Simulation summary

Rb2VS3 (space group Cmcm) was studied in r2SCAN+rVV10, where its on-site magnetic moment m_V equals 0.99 Bohr magnetons.
Within r2SCAN+rVV10, monoclinic NaReBr6 (space group C2/m, no. 12) is found to have an on-site magnetic moment m_Re of 1.40 Bohr magnetons.
Within r2SCAN+U, CeHfF7 (space group P21) is found to have an on-site magnetic moment m_Ce of 0.94 Bohr magnetons.
Within r²SCAN, Sc6Cu16Al7 (space group Fm-3m) is found to have an on-site magnetic moment m_Sc of 0.06 Bohr magnetons.
Within r2SCAN+U, triclinic La4Co3RuO12 (space group P-1, no. 2) is found to have an on-site magnetic moment m_Ru of 1.58 Bohr magnetons.
Within r2SCAN+rVV10, triclinic C24H32CoN10O10 (space group P-1, no. 2) is found to have an on-site magnetic moment m_Co of 2.60 Bohr magnetons.
Within r2SCAN+U, rhombohedral CuZnFe4O8 (space group R3m, no. 160) is found to have an on-site magnetic moment m_Cu of 0.66 Bohr magnetons and an on-site magnetic moment m_Zn of 0.03 Bohr magnetons.
cubic Co3Ir (space group Pm-3m, no. 221) was studied in r²SCAN, where its on-site magnetic moment m_Co equals 2.14 Bohr magnetons and its on-site magnetic moment m_Ir equals 0.84 Bohr magnetons.
Within r2SCAN+rVV10, PbIn2UCl8 (space group P2/m) is found to have an on-site magnetic moment m_U of 1.88 Bohr magnetons.
monoclinic Am3TaO6 (space group P21/c, no. 14) was studied in r²SCAN, where its on-site magnetic moment m_Ta equals 0.07 Bohr magnetons.
monoclinic Rh5Pd2Pt5 (space group C2/m, no. 12) was studied in r²SCAN, where its on-site magnetic moment m_Pd equals 0.43 Bohr magnetons.
monoclinic Ti5NbO12 (space group C2/m, no. 12) was studied in r2SCAN+U, where its on-site magnetic moment m_Nb equals 0.10 Bohr magnetons.
Within r²SCAN, NaCrNpO6 (space group C2/c) is found to have an on-site magnetic moment m_Cr of 1.49 Bohr magnetons and an on-site magnetic moment m_Np of 0.23 Bohr magnetons.
rhombohedral ZrNb2Fe9 (space group R-3m, no. 166) was studied in r²SCAN, where its on-site magnetic moment m_Zr equals -0.51 Bohr magnetons and its on-site magnetic moment m_Nb equals -0.70 Bohr magnetons.
Within r²SCAN, hexagonal MnNiGa (space group P63/mmc) is found to have an on-site magnetic moment m_Mn of 3.75 Bohr magnetons, an on-site magnetic moment m_Ni of 0.36 Bohr magnetons and an on-site magnetic moment m_Ga of -0.07 Bohr magnetons.
Within r²SCAN, trigonal Ba3Y2OsO9 (space group P-3m1, no. 164) is found to have an on-site magnetic moment m_Os of 0.90 Bohr magnetons.